Computed values

r2SCAN run on BiTeO4 in C2 finished: elastic constant (C46) = 4.1 GPa